Simulation summary

Formula	Case	Functional	Remark	Result
Ca2In/ZnO(10-10) interface	-	r2SCAN with HSE06 band edges	this method failed its lab check	electron barrier height -0.03 eV; hole barrier height 2.53 eV
single-layer SnS on a Mo(111) electrode	-	r2SCAN+rVV10 with HSE06 band edges	the sheet didn't stay whole; this method failed a lab check: a barrier's change between two contacts, against spectra	electron barrier height 0.638 eV; hole barrier height 1.50 eV
ScSi on GaSb(110)	-	r2SCAN with HSE06 band edges	this method failed a lab check: a barrier's change between two contacts on one III–V crystal; this method failed a lab check: a barrier's change between two nitrides or other such compounds on Si or Ge	electron barrier height 0.28 eV; hole barrier height 0.26 eV
In(101) on top of CaTiO3(001)	-	r2SCAN+rVV10 with HSE06 band edges	-	electron barrier height 0.0296 eV
Ru(10-10)/SiC(110) [F-43m] Schottky contact	-	r2SCAN+rVV10 with HSE06 band edges	this method failed a lab check: a barrier's change between two metals on one substrate	electron barrier height 0.77 eV; hole barrier height 1.45 eV
Mo3Si/ZnTe(001) interface	-	r2SCAN with HSE06 band edges	this method failed a lab check: a barrier's change between two contacts on one III–V crystal; this method failed a lab check: a barrier's change between two nitrides or other such compounds on Si or Ge	electron barrier height 1.21 eV; hole barrier height 0.75 eV
RuAl(110) on top of Y2SiO5(001)	-	r2SCAN+rVV10 with HSE06 band edges	-	electron barrier height 3.22 eV
Rh(111) on top of Ta3N5(110)	-	r2SCAN+rVV10 with HSE06 band edges	-	electron barrier height 0.81 eV
YC2 on AlGaAs2(001)	-	r2SCAN with HSE06 band edges	this method failed its lab check	electron barrier height 0.70 eV; hole barrier height 1.04 eV
Re(0001) on LaInO3(100) (orthorhombic perovskite structure)	-	r2SCAN+rVV10 with HSE06 band edges	-	electron barrier height 1.15 eV
TaSi2/F-terminated diamond(001) interface	-	r2SCAN with HSE06 band edges	this method failed its lab check	electron barrier height 1.24 eV; hole barrier height 4.05 eV
Nb(110) on top of tetragonal zirconia-structured HfO2(001)	-	r2SCAN+rVV10 with HSE06 band edges	-	electron barrier height 1.68 eV
single-layer SnO on a Mo(110) electrode	-	r2SCAN+rVV10 with HSE06 band edges	this method failed a lab check: a barrier's change between two contacts, against spectra	electron barrier height 1.78 eV; hole barrier height 2.21 eV
FeRh(110)/hexagonal Si3N4(11-20) Schottky contact	-	r2SCAN+rVV10 with HSE06 band edges	this method failed a lab check: a barrier's change between two metals on one substrate	electron barrier height 4.20 eV; hole barrier height 1.59 eV
P4/mmm TiAl(101) on Cmcm MgTi2O5(001)	-	r2SCAN+rVV10 with HSE06 band edges	this method failed a lab check: a barrier's change between two metals on one substrate	electron barrier height 0.533 eV; hole barrier height 3.92 eV
bcc W(110)/AlNbO4(001) Schottky contact	-	r2SCAN+rVV10 with HSE06 band edges	this method failed a lab check: a barrier's change between two metals on one substrate	electron barrier height 0.789 eV; hole barrier height 4.33 eV
YNi/InAlP2(001) interface	-	r2SCAN with HSE06 band edges	this method failed its lab check	electron barrier height 0.94 eV; hole barrier height 1.30 eV
Pt(111) on top of Sr-ended SrZrO3(010)	-	r2SCAN+rVV10 with HSE06 band edges	-	electron barrier height 2.64 eV
Y2C(0001)/YPtSb(110) Schottky contact	-	r2SCAN+rVV10 with HSE06 band edges	this method failed a lab check: a barrier's change between two metals on one substrate	electron barrier height 0.70 eV; hole barrier height -0.05 eV
NbO(100)/tetragonal ZrO2(001) Schottky contact	-	r2SCAN+rVV10 with HSE06 band edges	this method failed a lab check: a barrier's change between two metals on one substrate	electron barrier height 1.17 eV; hole barrier height 4.53 eV
AuSn4(110)/ZnSe(110) Schottky contact	-	r2SCAN+rVV10 with HSE06 band edges	this method failed a lab check: a barrier's change between two metals on one substrate	electron barrier height 0.94 eV; hole barrier height 1.40 eV
Mo3Ga/Cd2SeTe(001) interface	-	r2SCAN with HSE06 band edges	this method failed its lab check	electron barrier height 0.13 eV; hole barrier height 0.97 eV
BeO deposited on single-layer WS2	-	r2SCAN with hybrid band edges	a learned potential made the glass; this method failed its lab check	conduction band offset (CBO, BeO relative to WS2) 3.694 eV; valence band offset (VBO, barrier for holes) 2.551 eV
La2BiO2(101)/AlInAs2(100) [zincblende (110)] Schottky contact	-	r2SCAN+rVV10 with HSE06 band edges	this method failed a lab check: a barrier's change between two metals on one substrate	electron barrier height 0.257 eV; hole barrier height 1.14 eV
Pm-3n Mo3Si(110) on F-43m InP(110)	-	r2SCAN+rVV10 with HSE06 band edges	this method failed a lab check: a barrier's change between two metals on one substrate	electron barrier height 0.441 eV; hole barrier height 0.941 eV
Rh2P(110)/InS(100) Schottky contact	-	r2SCAN+rVV10 with HSE06 band edges	this method failed a lab check: a barrier's change between two metals on one substrate	electron barrier height 0.45 eV; hole barrier height 1.44 eV
Im-3m W(110) on P-31m SrSb2O6(10-11)	-	r2SCAN+rVV10 with HSE06 band edges	this method failed a lab check: a barrier's change between two metals on one substrate	electron barrier height 0.264 eV; hole barrier height 4.59 eV
Lu0.8Al0.2O1.5 deposited on GaN	-	r2SCAN with hybrid band edges	a learned potential made the glass; this method failed a lab check: barrier for electrons	conduction band offset (CBO, Lu0.8Al0.2O1.5 relative to GaN) 1.305 eV
interfacial Y_Ti in TiSi(111)/Si(001)	1.12×10¹⁴ per cm²	r²SCAN	an idealized interface; this method failed its lab check	n-type SBH 0.39 eV; φB,p 0.39 eV
Ir4Si5(100)/hexagonal MoTe2(0001) Schottky contact	-	r2SCAN+rVV10 with HSE06 band edges	this method failed a lab check: a barrier's change between two metals on one substrate	electron barrier height 0.31 eV; hole barrier height 0.90 eV
Al(111)/Cu2CdSnTe4(101) Schottky contact, fit 4	-	r2SCAN+rVV10 with HSE06 band edges	this method failed a lab check: a barrier's change between two metals on one substrate	electron barrier height 0.150 eV; hole barrier height 0.363 eV
ScGa/Ge(111) interface	-	r2SCAN with HSE06 band edges	this method failed its lab check	electron barrier height 0.52 eV; hole barrier height 0.13 eV